Computed values

Compound; Symmetry; Method; Share of the lattice thermal conductivity that is tunnelling between modes at 300 K by the Boltzmann equation in r2SCAN+U [%]; Mean width of the phonons, as a share of their frequency, at 300 K by the Boltzmann equation in r2SCAN+U [%]
Ca2Cu(PO4)2; P-1; Boltzmann equation in r²SCAN+U; 31.00; 7.40